Computed values

InGa₂AlSe₆ in Cm, No. 8 by PBEsol => cell volume V 469.8 Å³, number of atoms in the cell 20, volume per atom 23.49 Å³
Sr2TiRuO6 in I4/m by vdW-DF => unit cell volume (20 atoms) 254.1 Å³, volume per atom 12.71 Å³
Cu₂BiSb in P6̄m2, No. 187 by BLYP => volume of the conventional unit cell (Z = 1) 91.19 Å³
SnMoO2 in C2/m by r2SCAN => conventional cell volume 117.2 Å³, number of formula units Z 2
CaMg₂Bi₂ in P3̄m1, No. 164 by PET-OMAD-S (machine-learned potential) => volume of the conventional unit cell (Z = 1) 147.2 Å³
tetragonal PbTiO3 in P4mm by PBE => cell volume V (5 atoms) 70.26 Å³
La₂Pd₂Pt₅Sb in P4/mbm, No. 127 by r2SCAN => unit cell volume (20 atoms) 383.8 Å³, volume per atom 19.19 Å³
Sc₃P₂S in Immm, No. 71 by r2SCAN => volume of the unit cell (12 atoms) 221.2 Å³, volume per atom 18.43 Å³
RbCl in R3m, No. 160 by r2SCAN => unit cell volume (hexagonal axes, Z = 6) 433.3 Å³
NaAlS₂ in I4̄2d, No. 122 by HSE06 => volume of the unit cell (Z = 4) 363.0 Å³, volume per atom 22.68 Å³
Ni₂Co₃ in I4/mmm, No. 139 by r2SCAN => unit cell volume 108.5 Å³, number of formula units Z 2
Pr₂Pd₂O₇ in Fd3̄m, No. 227 by r2SCAN => cell volume V (88 atoms) 1140 Å³
AuInTe₂ in Ibam, No. 72 by r²SCAN+rVV10 => unit cell volume (Z = 4) 503.0 Å³, volume per atom 31.44 Å³
TlCuTiF7 in P-1 by r²SCAN+U => unit cell volume (20 atoms) 279.8 Å³, volume per atom 13.99 Å³
Ag5Al7 in Amm2 by HSE06 => unit cell volume 402.3 Å³, number of formula units Z 2
helvine (Be₃Mn₄Si₃O₁₂S) by BLYP => unit cell volume 586.5 Å³, number of formula units Z 2, volume per atom 12.75 Å³
Ti₇WN₈ in Fm3̄m, No. 225 by PBEsol => unit cell volume (64 atoms) 599.0 Å³
Sc2Zr3N4 in P-3m1 by r2SCAN => unit cell volume 118.2 Å³, number of atoms in the cell 9
BaAc₂SbTe₂ in P3̄m1, No. 164 by r²SCAN+rVV10 => unit cell volume (6 atoms) 236.7 Å³
ZnInGaO₄ in R3m, No. 160 by HSEsol => cell volume V (hexagonal axes, Z = 3) 238.6 Å³, volume per atom 11.36 Å³
SrTl₂P₂ in P6₃/mmc, No. 194 by r2SCAN => conventional cell volume (10 atoms) 279.1 Å³, volume per atom 27.91 Å³
Mn₂GeSe₄ olivine by r²SCAN+rVV10 => volume of the conventional unit cell 645.1 Å³, number of formula units Z 4
ZrRuPdGa in I-4m2 by r²SCAN+D3(BJ)-ATM => unit cell volume 125.6 Å³, number of formula units Z 2
AuCu₅ in Cmmm, No. 65 by PBEsol => unit cell volume (12 atoms) 147.9 Å³, volume per atom 12.33 Å³